Simulation summary

Compound; Space group; Theory; Result
hexagonal AgMnS2; No. 194; DFT (r2SCAN); "plasma energy 2.07 eV; v_F,rms 2.51 ×10⁵ m/s; bulk resistivity × electron mean free path 35.9 ×10⁻¹⁶ Ω m²; minimum plasma energy ħω_p 0.10 eV; ħω_p (max) 2.53 eV; resistivity–mean free path product along the best axis 23.9 ×10⁻¹⁶ Ω m²"
monoclinic NiCuAs6; No. 12; DFT (r2SCAN); "plasma energy 3.37 eV; v_F,rms 4.18 ×10⁵ m/s; bulk resistivity × electron mean free path 19.5 ×10⁻¹⁶ Ω m²; minimum plasma energy ħω_p 3.17 eV; ħω_p (max) 3.51 eV; resistivity–mean free path product along the best axis 17.7 ×10⁻¹⁶ Ω m²"
cubic TiRhPtZn; No. 216; DFT (r2SCAN); "plasma energy 4.50 eV; v_F,rms 3.71 ×10⁵ m/s; bulk resistivity × electron mean free path 9.88 ×10⁻¹⁶ Ω m²"
MgZrSb; P4/nmm; DFT (r2SCAN); "plasma energy 2.97 eV; v_F,rms 5.86 ×10⁵ m/s; bulk resistivity × electron mean free path 33.3 ×10⁻¹⁶ Ω m²; minimum plasma energy ħω_p 0.80 eV; ħω_p (max) 3.60 eV; resistivity–mean free path product along the best axis 22.8 ×10⁻¹⁶ Ω m²"
HfRh2; Pnma; DFT (r2SCAN); "plasma energy 2.41 eV; v_F,rms 2.43 ×10⁵ m/s; bulk resistivity × electron mean free path 23.4 ×10⁻¹⁶ Ω m²; minimum plasma energy ħω_p 2.12 eV; ħω_p (max) 2.76 eV; resistivity–mean free path product along the best axis 19.5 ×10⁻¹⁶ Ω m²"
hexagonal Ca3Mg3In2Ga; No. 189; DFT (r2SCAN); "plasma energy 4.06 eV; v_F,rms 5.35 ×10⁵ m/s; bulk resistivity × electron mean free path 17.0 ×10⁻¹⁶ Ω m²; minimum plasma energy ħω_p 3.31 eV; ħω_p (max) 5.25 eV; resistivity–mean free path product along the best axis 11.5 ×10⁻¹⁶ Ω m²"
Ca2Ag5Au4; Fmmm; DFT (r2SCAN); "plasma energy 5.10 eV; v_F,rms 8.43 ×10⁵ m/s; bulk resistivity × electron mean free path 16.8 ×10⁻¹⁶ Ω m²; minimum plasma energy ħω_p 4.36 eV; ħω_p (max) 5.99 eV; resistivity–mean free path product along the best axis 12.5 ×10⁻¹⁶ Ω m²"
monoclinic Ir2Ge5; No. 15; DFT (r2SCAN); "plasma energy 3.83 eV; v_F,rms 5.44 ×10⁵ m/s; bulk resistivity × electron mean free path 20.6 ×10⁻¹⁶ Ω m²; minimum plasma energy ħω_p 2.90 eV; ħω_p (max) 4.49 eV; resistivity–mean free path product along the best axis 15.9 ×10⁻¹⁶ Ω m²"
Mn3SiN; Cmcm; DFT (r2SCAN); "plasma energy 2.11 eV; v_F,rms 2.01 ×10⁵ m/s; bulk resistivity × electron mean free path 24.5 ×10⁻¹⁶ Ω m²; minimum plasma energy ħω_p 1.88 eV; ħω_p (max) 2.31 eV; resistivity–mean free path product along the best axis 22.6 ×10⁻¹⁶ Ω m²"
trigonal LaMgAu2Ga2; No. 164; DFT (r2SCAN); "plasma energy 4.94 eV; v_F,rms 6.50 ×10⁵ m/s; bulk resistivity × electron mean free path 13.6 ×10⁻¹⁶ Ω m²; minimum plasma energy ħω_p 3.48 eV; ħω_p (max) 5.53 eV; resistivity–mean free path product along the best axis 11.3 ×10⁻¹⁶ Ω m²"
Sr2MgZn3; Imm2; DFT (r2SCAN); "plasma energy 4.72 eV; v_F,rms 5.70 ×10⁵ m/s; bulk resistivity × electron mean free path 13.7 ×10⁻¹⁶ Ω m²; minimum plasma energy ħω_p 4.66 eV; ħω_p (max) 4.76 eV; resistivity–mean free path product along the best axis 13.1 ×10⁻¹⁶ Ω m²"
orthorhombic HfTi5; No. 71; DFT (r2SCAN); "plasma energy 2.39 eV; v_F,rms 2.44 ×10⁵ m/s; bulk resistivity × electron mean free path 23.6 ×10⁻¹⁶ Ω m²; minimum plasma energy ħω_p 2.27 eV; ħω_p (max) 2.61 eV; resistivity–mean free path product along the best axis 21.1 ×10⁻¹⁶ Ω m²"